When GaAlPSb in R3m is calculated with r2SCAN meta-GGA, the volume of the unit cell (hexagonal axes) is 293.8 Å³ and the number of formula units Z is 3.
We ran SevenNet-0 (machine-learned potential) on layered perovskite Sr2MoO4 in I4/mmm and found that its cell volume V is 209.5 Å³ and its number of atoms in the cell is 14.
We ran WC on Na2Mg3Te4 in P-43m and found that its volume of the unit cell (Z = 1) is 303.8 Å³.
We ran rev-vdW-DF2 on LaHCl2 in P6_3/mmc and found that its cell volume V is 180.2 Å³ and its number of formula units Z is 2.